| formula | symmetry | theory | result |
|---|---|---|---|
| Sc6Al3InN10 | Amm2, no. 38 | r²SCAN | unit cell volume 430.9 Å³; number of atoms in the cell 40; volume per atom 10.77 Å³ |
| CsMgF3 (cesium magnesium fluoride) | Pm-3m, no. 221 | PBE+D3(BJ) | unit cell volume 75.62 Å³; number of atoms in the cell 5 |
| Na3Li3Ti2F12 | P-1, no. 2 | r2SCAN+U | unit cell volume 950.4 Å³; number of formula units Z 4 |
| ScAlCl6 | R-3, no. 148 | GGA-PBE | unit cell volume (hexagonal axes, 24 atoms) 557.9 Å³ |
| BaTaS3 | P6_3/mmc, no. 194 | r²SCAN | unit cell volume (Z = 2) 236.8 Å³ |
| ScAlN2 | P4/mmm, no. 123 | GGA-PBEsol | unit cell volume 39.82 Å³; number of formula units Z 1 |
| Li4RhAgSn2 | P-4m2 | r²SCAN | unit cell volume (Z = 1) 130.8 Å³ |
| Am(CO3)F | P-62m, no. 189 | r²SCAN | unit cell volume 212.8 Å³; number of formula units Z 3 |
| ZrTiGe | P4/nmm | GGA-PBEsol | unit cell volume (Z = 2) 105.8 Å³; volume per atom 17.64 Å³ |
| Ca7Ag16PdTe16 | C2/m | HSEsol | unit cell volume (80 atoms) 2093 Å³ |
| LuY2Cu | P4/mmm, no. 123 | TM | unit cell volume 101.3 Å³; number of atoms in the cell 4 |
| Mn3Ta2O8 | I41/a | GGA-PBEsol | unit cell volume (Z = 8) 1215 Å³; volume per atom 11.68 Å³ |